Computed values

largely disordered BeIr in contact with Al2O3, interfacial oxygen 7 nm⁻² / DFT-r2SCAN (remark: a learned potential made the glass) / vacuum WF of the gate electrode with the dielectric removed: 4.446 eV